Simulation summary

GaCu2LaSr2O7 (No. 46) was studied in r2SCAN, where its spontaneous polarisation equals 23.4 μC/cm², its upper limit of the energy barrier to polarisation reversal equals 45.8 meV/atom, its polar double-well depth (upper bound) equals 45.8 meV/atom, its ideal polarisation reversal field (upper limit) equals 36.3 MV/cm and its excess energy of the non-polar reference phase over the polar crystal equals 45.8 meV/atom.
AlIr2TiCa (No. 119) was studied in r2SCAN, where its Fermi-level DOS projected onto Ca 3d orbitals (per eV per Ca atom) equals 0.26, its Fermi-level DOS projected onto Ti 3d orbitals (per eV per Ti atom) equals 0.86, its Fermi-level DOS projected onto Ir 5d orbitals (per eV per Ir atom) equals 0.28 and its Fermi-level DOS projected onto Al 3p orbitals (per eV per Al atom) equals 0.26.
cubic Si(110) on top of tetragonal CuGaSe2(110) was studied in r2SCAN+rVV10 with HSE06 band edges, where its valence band discontinuity ΔEv (positive if higher in Si) equals 0.19 eV.
Within r2SCAN+rVV10 with HSE06 band edges, Te on the Hg site in ZnHgTe2 (No. 115) is found to have a number of unpaired electrons in the +2 charge state of 0.00, a number of unpaired electrons in the +1 charge state of 1 and a number of unpaired electrons in the 0 charge state of 0.00.
the Al0.875Ga0.125As/AlAs0.875P0.125 interface, coherently strained to (001)-oriented GaAs was studied in HSE06+SOC, where its conduction band discontinuity ΔEc (positive if higher in AlAs0.875P0.125) equals -0.120 eV, its valence band discontinuity ΔEv (positive if higher in Al0.875Ga0.125As) equals 0.129 eV, its calculated band gap of Al0.875Ga0.125As equals 1.96 eV and its calculated band gap of AlAs0.875P0.125 equals 1.97 eV.
Within PBEsol, Au2RhY (No. 139) (remark: without LO-TO splitting) is found to have a highest Γ-point phonon frequency of 191 1/cm.
Within HSE06, C12H12ClFN2O3 (No. 2) is found to have a calculated lowest direct bandgap of 2.98 eV and a calculated energy gap including spin-orbit interaction of 2.87 eV.
Within HSE06, barium hexafluorosilicate (No. 225) is found to have a calculated smallest valence-to-conduction band gap at the same k-point of 9.043 eV.
β-Al0.25Ga1.75O3/β-Al0.75In0.5Ga0.75O3 on β-Ga2O3(001) was studied in a dielectric-dependent hybrid+SOC (remark: this method failed a lab check: barrier for holes), where its valence band discontinuity ΔEv (positive if higher in β-Al0.25Ga1.75O3) equals -0.116 eV.
Within evGW0@PBEsol, Ga3BP3Sb (No. 38) is found to have a calculated band gap Eg of 1.4 eV.
Cs4Au2PAs (Amm2) was studied in TM, where its formation energy per atom equals -0.5 eV per atom.
barium aluminum niobate (No. 225) (+3% uniaxial strain along [111], other dimensions held) was studied in PBEsol, where its total energy per atom referenced to zero strain equals 11.41 meV/atom and its σ (uniaxial, tension positive) equals 9.474 GPa.
Within r2SCAN, Sn6Ni3La2Ba (No. 63) is found to have a mean atomic volume of 24 Å3/atom.
Within r2SCAN, Na4C4P3N (No. 42) (Fmm2 order) is found to have a mean atomic volume of 21 Å3/atom.
Within PBEsol, for the best-conducting or the mean polarisation, Ta3InN4 (No. 221) (wavelength: 633, thickness: 10) (remark: above a zero of ε1 at 3.27 eV that is too damped to count) is found to have an Epl of the lowest plasmon mode (best-conducting or average polarization) of 14.96 eV.
Cd8Te7Se (No. 216) was studied in r2SCAN and r2SCAN+rVV10 (remark: signs depend on the cell's orientation), where its ionic contribution to the Pockels coefficient r41 equals 0.63 pm/V.